Calculated properties

crystal  symmetry  system  experimental value  theory  linear specific heat coefficient γ [mJ/(mol K²)]
FeB  Cmcm  +2.4% biaxial strain in the (001) plane  unstrained FeB (Pnma): Sommerfeld coefficient = 10.33 mJ/(mol K²)  PBEsol+DMFT  28.76